Crystal & Symmetry & Case & Method & Result \\
\hline
rhombohedral Mg2Ni3Si & R-3m & - & DFT-HSE06 & average DOS within approximately ±0.2 eV of the Fermi level 0.243 states/eV per atom \\
Gd2BiO2 & I4/mmm & - & PBEsol+U & average DOS within approximately ±0.2 eV of the Fermi level 0.125 states/eV per atom; spin polarization near the Fermi level -0.80 %; largest local spin magnetic moment μ_spin 6.856 Bohr magnetons \\
rhombohedral PtNiSi4 & R-3m & - & DFT-HSE06 & average DOS within approximately ±0.2 eV of the Fermi level 0.259 states/eV per atom \\
monoclinic SnSi3C2Ge2 & Cm & under 6 GPa pressure & DFT-PBEsol & average DOS within approximately ±0.2 eV of the Fermi level 0.219 states/eV per atom \\
PdNiAgIn2 & P3m1 & at 4 GPa & vdW-DF3-opt1 & average DOS within approximately ±0.2 eV of the Fermi level 0.511 states/eV per atom \\
cubic BaFeO3 & Pm-3m & - & DFT-PBEsol & average DOS within approximately ±0.2 eV of the Fermi level 0.223 states/eV per atom; spin polarization near the Fermi level -18.04 %; largest local spin magnetic moment μ_spin 2.714 Bohr magnetons \\
hexagonal yttrium monocarbide (YC) & P-6m2 & - & DFT-PBEsol & average DOS within approximately ±0.2 eV of the Fermi level 1.028 states/eV per atom; average electron speed at the Fermi level 3.655 10⁵ m/s; total energy with respect to the Cmcm structure 470.6 meV/atom \\
IrRuZnGa & F-43m & +2% biaxial strain in the (110) plane, other dimensions held & DFT (LDA) & average DOS within approximately ±0.2 eV of the Fermi level 0.991 states/eV per atom; average electron speed at the Fermi level 4.158 10⁵ m/s \\
RhPd5 & P4/mmm & - & DFT-PBEsol & average DOS within approximately ±0.2 eV of the Fermi level 2.020 states/eV per atom \\
tetragonal Sn3Ge5 & P-4m2 & ε_biax = -1.5% in the (110) plane & vdW-DF-C09 & average DOS within approximately ±0.2 eV of the Fermi level 0.051 states/eV per atom \\
rhombohedral Nb2Mo3 & R-3m & - & HSEsol & average DOS within approximately ±0.2 eV of the Fermi level 0.432 states/eV per atom \\
orthorhombic Sn3SiC & Ima2 & - & DFT-r2SCAN & average DOS within approximately ±0.2 eV of the Fermi level 0.331 states/eV per atom \\